Simulation summary

PET-OMat-S (machine-learned potential) predicts that monoclinic hafnium silicate in P2, no. 3 has a volume of the unit cell (Z = 3) of 307.2 Å³.
r²SCAN+U predicts that cubic lithium iron(III) oxide in Fd-3m, no. 227 has a cell volume (Z = 16) of 584.3 Å³.
r²SCAN predicts that CaGaN in P4/nmm has a unit cell volume of 95.71 Å³, a number of atoms in the cell of 6 and a volume per atom of 15.95 Å³.
GGA-PBEsol predicts that tetragonal Zr4Al in I4/mmm, no. 139 has a volume of the unit cell (10 atoms) of 209.7 Å³.
r²SCAN predicts that Mg3SiSe4I2 in Pnma has a unit cell volume of 1058 Å³, a number of formula units Z of 4 and a volume per atom of 26.45 Å³.
rev-vdW-DF2 gives hexagonal MoPF in P-6m2, no. 187 a unit cell volume (Z = 2) of 89.37 Å³ and a volume per atom of 14.90 Å³.
r²SCAN+SOC predicts that tetragonal Sc2HfIn3 in P4/mmm, no. 123 has a unit cell volume of 130.9 Å³ and a number of atoms in the cell of 6.
r²SCAN predicts that orthorhombic Zr2Ga6H in Amm2, no. 38 has a unit-cell volume of 280.4 Å³ and a number of formula units Z of 2.